Computed values

BiMgF6 (space group R-3) by r²SCAN => compression modulus 22 GPa
Sr2Bi3 (space group Immm) by r2SCAN+rVV10 => elastic stiffness constant C44 10.9 GPa, elastic stiffness constant C55 26.6 GPa, elastic stiffness constant C66 19.0 GPa
Ba3Zn11 (space group Immm) by r²SCAN => mean Bader basin volume V_Bader of Ba 27.7 Å^3, mean Bader basin volume V_Bader of Zn 21.4 Å^3
KBa2P5O15 (space group Pc) by r²SCAN => electric field gradient (EFG) Vzz at potassium nuclei 1.44 ×10²¹ V/m², ηQ(K) 0.76, K quadrupolar coupling constant CQ (absolute value) 2.09 MHz, position of the highest-frequency peak in the potassium NQR spectrum 1.14 MHz
Nb2AsP (space group Cm) by r²SCAN => density of states within about 0.4 eV of the Fermi energy 0.249 states/eV per atom
AgF2 (space group Pbcn) by r2SCAN+rVV10 => CBM effective mass 5.10 m₀
Ge5F12 (space group P2_1/c) by r2SCAN+rVV10 => m*_DOS (electrons) 4.5 m₀, Nc at 300 K 2.4e+20 cm^-3, energy of the next conduction band above the lowest one 0.00 eV, hole effective mass mh* 4.2 m₀, density of states effective mass of holes 7.6 m₀, NV (300 K) 5.3e+20 cm^-3
PrPd2As2 (space group I4/mmm) by r²SCAN => distance between nearest arsenic atoms 2.51 Å, closest Pd–As contact distance 2.54 Å, closest Pr–As contact distance 3.29 Å
SO3 (space group P21/c), +4.5% shear strain between [001] and [010] by HSE06+BSE => exciton binding energy (lowest direct state) 2.233 eV, lowest dipole-allowed exciton energy 5.807 eV, photon energy at which the absorption coefficient reaches 10 μm⁻¹ 5.663 eV, optical reflectance for 589 nm light 6.728 %, 589 nm refractive index 1.700
In3O2F5 (space group Pnma), at 600 K by r²SCAN => cutoff frequency for 50% of the phonon heat transport 67 cm-1, cutoff frequency for 90% of the phonon heat transport 212 cm-1
VB (space group Pnma) by PBEsol+DMFT => largest long-lived d-shell local moment in the paramagnetic state 0.078 Bohr magnetons, largest equal-time local magnetic moment of any d shell 1.764 Bohr magnetons, m*/m_band 1.180
BaScCoO6 (space group P312) by BEEF-vdW => atomic volume 15 Å³/atom